r2SCAN+rVV10 predicts that ordered Cs0.5Na0.5SrCl3 [R3] has a magnitude of the Na quadrupole coupling constant of 0.137 MHz and a position of the highest-frequency peak in the sodium NQR spectrum of 0.069 MHz.
DFT-r2SCAN predicts that Ca3Ag2Au [P4/mmm] has a reflectivity (450 nm) of 50 %, a reflectivity (550 nm) of 58 %, a reflectivity (633 nm) of 65 % and a reflectivity (650 nm) of 64 %.
DFT-r2SCAN predicts that PrNiSb [F-43m] has a ΔEf of -0.91 eV per atom.
r2SCAN + spin-orbit coupling predicts that holes in KSrNb2O6F [Immm] has a thermoelectric power at 600 K and a carrier density of 1e+18 cm⁻³ of 676 μV K⁻¹, a thermoelectric power at 600 K and a carrier density of 1e+19 cm⁻³ of 478 μV K⁻¹, a thermoelectric power at 600 K and a carrier density of 1e+20 cm⁻³ of 282 μV K⁻¹ and a thermoelectric power at 600 K and a carrier density of 1e+21 cm⁻³ of 102 μV K⁻¹.